DFT-r2SCAN run on Ga2Ni6Tm3 (Im-3m) finished: volume = 15.2 Å³ per atom
DFT-r2SCAN run on B6BaKO12Y (R3) finished: volume = 12.5 Å³ per atom
r²SCAN+D3(BJ) run on CsRbS2 (Imm2) finished: volume = 39.4 Å³ per atom
DFT-r2SCAN run on La4Y4Sc (I4/mmm) finished: volume = 34.5 Å³ per atom
SevenNet-l3i5 (machine-learned potential) run on Sr2Pt3ZnGe4 (P-4m2) finished: volume = 20.4 Å³ per atom
optB86b-vdW run on Pd2Se3 (Pmmn) finished: volume = 23.7 Å³ per atom
DFT-HSE06 run on Cu10SnGe (C2/m), at 3 GPa finished: volume = 12.7 Å³ per atom
DFT-r2SCAN run on HfN4Sc4 (R-3m) finished: volume = 12.9 Å³ per atom
DFT-r2SCAN run on Ba8Bi6O21 (P-1) finished: volume = 16.9 Å³ per atom
r²SCAN+rVV10 run on C18H17FN2O (P-1) finished: volume = 9.2 Å³ per atom
r²SCAN+U run on CaF6Np (Fm-3m) finished: volume = 21.7 Å³ per atom
DFT-r2SCAN run on Au2CrFeS4 (P-3m1) finished: volume = 18.0 Å³ per atom